Computed values

formula	symmetry	method	result
CrTiTe4	C2/m	r2SCAN+rVV10	sliding energy barrier 3.32 meV/Å^2; sliding barrier ΔE_slide (larger value if there are two inequivalent gaps) 3.32 meV/Å^2
MnGe2I6	P-31m	r2SCAN+U+rVV10	sliding energy barrier 1.16 meV/Å^2
bismuth telluride (Bi2Te3)	P63mc	r2SCAN+D4	sliding energy barrier 1.58 meV/Å^2; sliding barrier ΔE_slide (larger value if there are two inequivalent gaps) 1.58 meV/Å^2
Bi3AuSe2	P-3m1	r2SCAN+rVV10	sliding energy barrier 2.73 meV/Å^2
Si2Se	Pmmn	r2SCAN+D4	sliding energy barrier 7.82 meV/Å^2
CoNbTe5	Cmcm	r2SCAN+rVV10	sliding energy barrier 4.80 meV/Å^2; sliding barrier ΔE_slide (larger value if there are two inequivalent gaps) 4.80 meV/Å^2
P2S3	P21/c	r2SCAN+rVV10	sliding energy barrier 4.60 meV/Å^2; sliding barrier ΔE_slide (larger value if there are two inequivalent gaps) 4.60 meV/Å^2
TiTaS4	Cc	rev-vdW-DF2	sliding energy barrier 0.36 meV/Å^2; sliding barrier ΔE_slide (larger value if there are two inequivalent gaps) 0.36 meV/Å^2
Tm2Te5	Cmcm	r2SCAN+rVV10	sliding energy barrier 4.05 meV/Å^2; sliding barrier ΔE_slide (larger value if there are two inequivalent gaps) 4.05 meV/Å^2
Bi2Te3-type indium(III) telluride	-	r2SCAN+rVV10	sliding energy barrier 4.61 meV/Å^2; sliding barrier ΔE_slide (larger value if there are two inequivalent gaps) 4.61 meV/Å^2
CuAlP2Se6	P312	r2SCAN+rVV10	sliding energy barrier 1.36 meV/Å^2
LiBiSeI2	P3c1	r2SCAN+D4	sliding energy barrier 0.89 meV/Å^2
PbSnS2	Cm	vdW-DF3-opt2	sliding energy barrier 3.10 meV/Å^2
2H-VSe2	P63/mmc	r2SCAN+rVV10	sliding energy barrier 1.48 meV/Å^2; sliding barrier ΔE_slide (larger value if there are two inequivalent gaps) 1.48 meV/Å^2
ordered Ta0.5Nb0.5S2	Pm	r2SCAN+rVV10	sliding energy barrier 1.53 meV/Å^2; sliding barrier ΔE_slide (larger value if there are two inequivalent gaps) 1.53 meV/Å^2
AgCrP2S6	P2/c	r2SCAN+rVV10	sliding energy barrier 2.19 meV/Å^2